At the EAM (force field) level, intermetallic FeCo4Ni2Pd in Pm, monoclinic shows a frequency of the lowest Γ-point optical mode (negative values denote imaginary frequencies) of 72.08 1/cm. According to PET-MAD-S 1.6 (machine-learned potential), ordered Ba0.5Sr0.5AlF5 in C2, monoclinic has a frequency of the lowest Γ-point optical mode (negative values denote imaginary frequencies) of 22.50 1/cm. At the SevenNet-0 (machine-learned potential) level, the indium tin antimonide InSnSb in P3m1, trigonal (-1.5% uniaxial strain parallel to [0001]) shows a frequency of the lowest Γ-point optical mode (negative values denote imaginary frequencies) of 64.47 1/cm. According to HISS, half-Heusler BiCuMg in F-43m, cubic (3 GPa) has a frequency of the lowest Γ-point optical mode (negative values denote imaginary frequencies) of 154.6 1/cm. At the GFN1-xTB (tight binding) level, rock-salt PbSe in Fm-3m, cubic (-2.4% (110) biaxial strain) shows a frequency of the lowest Γ-point optical mode (negative values denote imaginary frequencies) of -72.87 1/cm. At the HSE level, the sodium germanide Na5Ge2 in R-3m, rhombohedral shows a frequency of the lowest Γ-point optical mode (negative values denote imaginary frequencies) of 54.72 1/cm. At the PET-OMat-S (machine-learned potential) level, intermetallic HfTaAl2 in P4/mmm, tetragonal shows a frequency of the lowest Γ-point optical mode (negative values denote imaginary frequencies) of 157.0 1/cm. According to GGA-PBEsol, intermetallic TaMoW6 in Cmmm, orthorhombic has a frequency of the lowest Γ-point optical mode (negative values denote imaginary frequencies) of 138.9 1/cm, a λ of 0.224 and a mean free path le of conduction electrons at 300 K of 21.52 nm. At the r²SCAN level, fluorite-type AuIn2 (-0.75% uniaxial strain parallel to [110]) shows a frequency of the lowest Γ-point optical mode (negative values denote imaginary frequencies) of 112.3 1/cm. According to PET-OMAD-S (machine-learned potential), the iridium germanide IrGe in P63/mmc, hexagonal has a frequency of the lowest Γ-point optical mode (negative values denote imaginary frequencies) of 88.81 1/cm. At the r²SCAN level, YAgSSe in Cmm2 shows a frequency of the lowest Γ-point optical mode (negative values denote imaginary frequencies) of 34.59 1/cm, an average electronic part of the relative permittivity of 7.456 and a direction-averaged n(0) of 2.731. At the PET-OMat-S+D3(BJ) (machine-learned potential) level, LiHgI3 in C2/m shows a frequency of the lowest Γ-point optical mode (negative values denote imaginary frequencies) of 16.99 1/cm. At the GGA-PBEsol level, InAlWO6 in P-31c shows a frequency of the lowest Γ-point optical mode (negative values denote imaginary frequencies) of 101.7 1/cm, an average electronic part of the relative permittivity of 5.086, a direction-averaged n(0) of 2.255 and a birefringence Δn (ne − no) of -0.116. According to HSE, AlGa3N3Sb in Amm2, orthorhombic has a frequency of the lowest Γ-point optical mode (negative values denote imaginary frequencies) of 62.43 1/cm. According to MACE-MPA-0 (machine-learned potential), intermetallic TiWZn4 in P4/mmm, tetragonal (remark: doubtful: it relaxed to a cell whose proportions differ from the given one's by over 8%) has a frequency of the lowest Γ-point optical mode (negative values denote imaginary frequencies) of 74.67 1/cm. According to HSE, Lu2ScInO in P4/mmm has a frequency of the lowest Γ-point optical mode (negative values denote imaginary frequencies) of 110.6 1/cm. According to GGA-PBEsol, Al4As5In2P in P3m1, trigonal has a frequency of the lowest Γ-point optical mode (negative values denote imaginary frequencies) of 31.64 1/cm. According to r²SCAN, orthorhombic PW (+2% biaxial strain in (010), no Poisson relaxation) has a frequency of the lowest Γ-point optical mode (negative values denote imaginary frequencies) of 109.2 1/cm. At the r²SCAN+D3(BJ) level, alpha-As2Te3 in C2/m (+2% biaxial strain in the (001) plane, other dimensions held) shows a frequency of the lowest Γ-point optical mode (negative values denote imaginary frequencies) of 36.33 1/cm. According to EAM (force field), Ni2Cu3Au3 in P2/m has a frequency of the lowest Γ-point optical mode (negative values denote imaginary frequencies) of 41.21 1/cm. At the HISS level, intermetallic MgAgZn2 in P4/mmm, tetragonal (using the MgPdZn2 cell parameters) shows a frequency of the lowest Γ-point optical mode (negative values denote imaginary frequencies) of 120.3 1/cm. According to GGA-PBEsol, intermetallic Ba2Au3Pb in Pmm2, orthorhombic has a frequency of the lowest Γ-point optical mode (negative values denote imaginary frequencies) of 35.14 1/cm. At the r²SCAN level, the molybdenum bismuth arsenide MoBiAs in Cmc21, orthorhombic shows a frequency of the lowest Γ-point optical mode (negative values denote imaginary frequencies) of 59.40 1/cm. According to GGA-PBEsol, BrF2Na3 in P-3m1, trigonal has a frequency of the lowest Γ-point optical mode (negative values denote imaginary frequencies) of 83.43 1/cm. At the r²SCAN level, trigonal BaSi2 in P-3m1, trigonal (+3.6% [0001]/[1-100] shear strain) shows a frequency of the lowest Γ-point optical mode (negative values denote imaginary frequencies) of 123.0 1/cm, a λ of 0.353 and a mean free path le of conduction electrons at 300 K of 8.979 nm. At the MACE-MPA-0+D3(BJ) (machine-learned potential) level, Cs2PtS2 in Immm shows a frequency of the lowest Γ-point optical mode (negative values denote imaginary frequencies) of 38.44 1/cm. According to r²SCAN, AlAs3Ga4N2 in R3m, rhombohedral (using the Ga4AlN2P3 cell parameters) has a frequency of the lowest Γ-point optical mode (negative values denote imaginary frequencies) of 43.19 1/cm. According to GGA-PBEsol, intermetallic SrRuZn in P-6m2, hexagonal has a frequency of the lowest Γ-point optical mode (negative values denote imaginary frequencies) of 113.7 1/cm, an e-ph resistivity at 300 K (I ∥ ab) of 25.26 μΩ cm, a phonon-limited resistivity along the c axis at 300 K of 20.16 μΩ cm, a λ of 0.339 and a mean free path le of conduction electrons at 300 K of 6.156 nm. At the PET-OMat-S (machine-learned potential) level, Ni2AuGa in P4/mmm (+1.2% biaxial strain in the (001) plane) shows a frequency of the lowest Γ-point optical mode (negative values denote imaginary frequencies) of 86.78 1/cm. According to LDA, intermetallic HfZr2Cu in P4/mmm, tetragonal has a frequency of the lowest Γ-point optical mode (negative values denote imaginary frequencies) of 95.90 1/cm. According to LDA, intermetallic BaMgPd2In2 in P-3m1, trigonal has a frequency of the lowest Γ-point optical mode (negative values denote imaginary frequencies) of 65.19 1/cm. According to HSE, the platinum indium germanide Pt6InGe in P4/mmm, tetragonal has a frequency of the lowest Γ-point optical mode (negative values denote imaginary frequencies) of 64.72 1/cm.